formula & symmetry & expt. & functional & direction-averaged CLTE (PBEsol, full QHA, T = 300 K) [ppm/K] & fraction of the positive expansion contribution compensated by NTE modes (mode Grüneisen parameter γi < 0) at room temperature, calculated with PBEsol [%] \\
\hline
beta-Ga2O3 & C2/m & linear thermal expansion coefficient 7 10⁻⁶/K & PBEsol & 5.6 & 5 \\